- Cu4 Mg1 Zr3 (I4/mmm): r²SCAN average Bader volume per Mg atom 5.7 Å3, average Bader volume per Zr atom 15.7 Å3, average Bader volume per Cu atom 20.2 Å3
- Hg1 Mg1 Se2 (Pmn21), p-type carriers: HSE06 + spin-orbit coupling thermopower at 900 K for a doping level of 1e+18 cm⁻³ 629 uV/K, thermopower at 900 K for a doping level of 1e+19 cm⁻³ 433 uV/K, thermopower at 900 K for a doping level of 1e+20 cm⁻³ 245 uV/K, thermopower at 900 K for a doping level of 1e+21 cm⁻³ 105 uV/K
- Sr2CaSnSe4 (P2/m), at 600 K: r2SCAN+rVV10 cubic-to-harmonic force ratio in percent at classical thermal displacements 28, percentage contribution of four-phonon processes to the scattering of heat-carrying phonons 25, percentage of lattice thermal conductivity from wave-like tunnelling 27
- Ba2 Se4 Si1 (P21/m), Al substituting for Si: r2SCAN+rVV10 with HSE06 band edges (remark: further charges may be stable) E_ZPL (electron capture, initial charge 0) 2.29 eV, reorganization energy for electron capture by the q = 0 defect 0.53 eV, average phonon energy for electron capture in charge state 0 29 meV, Huang–Rhys factor (lower bound) for electron capture in the 0 charge state 18.3, classical barrier height E_b for radiationless electron capture at defect charge 0 1.45 eV, luminescence peak if a centre of charge 0 captures an electron radiatively 1.76 eV